Computed values

1. junction between AlAs and AlGaAs (Al content 18.75%) on a (001) AlP0.875Sb0.125 substrate: HSE06+SOC Ec(Al0.1875Ga0.8125As) - Ec(AlAs) 0.312 eV, Ev(AlAs) - Ev(Al0.1875Ga0.8125As) -0.497 eV, calculated bandgap of AlAs 1.814 eV, calculated bandgap of Al0.1875Ga0.8125As 1.629 eV
2. junction between Hg0.25Zn0.75Se0.75Te0.25 and Hg0.5Zn0.375Mg0.125S0.6875Te0.3125 on a (001) InP substrate: HSE06+SOC Ec(Hg0.5Zn0.375Mg0.125S0.6875Te0.3125) - Ec(Hg0.25Zn0.75Se0.75Te0.25) -0.330 eV, Ev(Hg0.25Zn0.75Se0.75Te0.25) - Ev(Hg0.5Zn0.375Mg0.125S0.6875Te0.3125) 0.049 eV, calculated bandgap of Hg0.25Zn0.75Se0.75Te0.25 1.199 eV, calculated bandgap of Hg0.5Zn0.375Mg0.125S0.6875Te0.3125 0.918 eV
3. junction between β-(In0.125Ga0.875)2O3 and β-AlIn0.5Ga0.5O3 on a (001) β-(In0.125Ga0.875)2O3 substrate: a dielectric-dependent hybrid+SOC Ec(β-AlIn0.5Ga0.5O3) - Ec(β-(In0.125Ga0.875)2O3) 0.307 eV, calculated bandgap of β-(In0.125Ga0.875)2O3 4.739 eV, calculated bandgap of β-AlIn0.5Ga0.5O3 5.103 eV
4. La0.5Y0.5ScO3/BiLuO3 on SrZr0.75Ti0.25O3(001): a dielectric-dependent hybrid+SOC (remark: this method failed a lab check: barrier for electrons) Ec(BiLuO3) - Ec(La0.5Y0.5ScO3) -1.572 eV
5. Ge/Si0.875Ge0.125 on Si0.3125Ge0.6875(001): HSE06+SOC Ec(Si0.875Ge0.125) - Ec(Ge) -0.619 eV, Ev(Ge) - Ev(Si0.875Ge0.125) 0.625 eV, calculated bandgap of Ge 0.699 eV, calculated bandgap of Si0.875Ge0.125 0.706 eV
6. InP/In0.4375Al0.5625As on InP(110): HSE06+SOC Ec(In0.4375Al0.5625As) - Ec(InP) 0.286 eV, Ev(InP) - Ev(In0.4375Al0.5625As) -0.173 eV, calculated bandgap of InP 1.384 eV, calculated bandgap of In0.4375Al0.5625As 1.497 eV
7. junction between AlGaN (Al content 31.25%) and GaN on a (0001) In0.3125Al0.6875N substrate: HSE06+SOC Ec(GaN) - Ec(Al0.3125Ga0.6875N) -0.336 eV, calculated bandgap of Al0.3125Ga0.6875N 3.489 eV, calculated bandgap of GaN 2.978 eV
8. junction between InGaN (In content 25%) and AlGaN (Al content 93.75%) on a (0001) GaN substrate: HSE06+SOC Ec(Al0.9375Ga0.0625N) - Ec(In0.25Ga0.75N) 1.89 eV, calculated bandgap of In0.25Ga0.75N 2.30 eV, calculated bandgap of Al0.9375Ga0.0625N 4.93 eV
9. junction between GaP and AlGaP (Al content 68.75%) on a (001) GaP substrate: HSE06+SOC Ec(Al0.6875Ga0.3125P) - Ec(GaP) -0.418 eV, Ev(GaP) - Ev(Al0.6875Ga0.3125P) 0.402 eV, calculated bandgap of GaP 2.218 eV, calculated bandgap of Al0.6875Ga0.3125P 2.203 eV
10. junction between PbZr0.5Hf0.5O3 and LaScO3 on a (001) LaScO3 substrate: a dielectric-dependent hybrid+SOC (remark: this method failed a lab check: barrier for electrons) Ec(LaScO3) - Ec(PbZr0.5Hf0.5O3) 1.872 eV
11. junction between AlGaSb (Al content 50%) and AlGaSb (Al content 37.5%) on a (001) InP0.6875Sb0.3125 substrate: HSE06+SOC Ec(Al0.375Ga0.625Sb) - Ec(Al0.5Ga0.5Sb) -0.0581 eV, Ev(Al0.5Ga0.5Sb) - Ev(Al0.375Ga0.625Sb) -0.0551 eV, calculated bandgap of Al0.5Ga0.5Sb 1.18 eV, calculated bandgap of Al0.375Ga0.625Sb 1.06 eV
12. junction between In0.0625Al0.9375As0.5625P0.4375 and Al0.0625Ga0.9375As0.75P0.25 on a (001) GaAs substrate: HSE06+SOC Ec(Al0.0625Ga0.9375As0.75P0.25) - Ec(In0.0625Al0.9375As0.5625P0.4375) 0.202 eV, Ev(In0.0625Al0.9375As0.5625P0.4375) - Ev(Al0.0625Ga0.9375As0.75P0.25) -0.583 eV, calculated bandgap of In0.0625Al0.9375As0.5625P0.4375 1.950 eV, calculated bandgap of Al0.0625Ga0.9375As0.75P0.25 1.568 eV